Computed values

Q: What does HSEsol give for geversite (PtSb₂)?
A: The Debye characteristic temperature is 315 K.
Experiment gives it a Debye temperature of 325 K (single crystal, 300 K, calorimetric, approximate, heat capacity).